Computed values

Q: What does HSE06 give for Ge₆SnSi₃C₆ (Pm) (remark: doubtful: it includes the strain energy of another functional's geometry)?
A: The Ge₃Si₂C₃–Ge₃Sn₂C₃ mixing energy (Fmm2 endmembers as reference) is 11.21 meV per atom.

Task: estimate the r2SCAN result for YAuSi (P6₃/mmc).
Answer: unscreened Drude plasma energy 3.65 eV, minimum unscreened plasma energy over polarizations 3.30 eV, lowest plasmon energy 14.40 eV, quasi-static Q_LSPR (−ε1/ε2) at 633 nm 0.47, solar energy absorption of an opaque layer 48 % and visible light transmittance of a 10 nm film 41 %

Q: What does r2SCAN+U give for V3BO6 (Pnma)?
A: The mean Bader basin volume V_Bader of V is 8.2 Å3, the mean Bader basin volume V_Bader of B is 1.2 Å3 and the mean Bader basin volume V_Bader of O is 11.8 Å3.

Task: estimate the r2SCAN+rVV10 result for cubic CsSrCl3 (Pm-3m).
Answer: energy above the convex hull 36 meV per atom, atomization energy per atom 4.01 eV atom⁻¹ and theoretical density 3.05 g/cm³